First-principles data

monoclinic F4TiTl in C2/c
functional: r2SCAN+U
net magnetic moment: 0.0 μB/atom

orthorhombic BaCaSi in Pnma
functional: HSE06
net magnetic moment: 0.0 μB/atom